Simulation summary

Compound; Space group; Method; Nearest-neighbour Al–Se distance [Å]; Nearest-neighbour Al–Te distance [Å]; Nearest-neighbour Ag–Se distance [Å]
ordered AgAlTe1.5Se0.5; C2; r²SCAN+rVV10; 2.41; 2.61; 2.67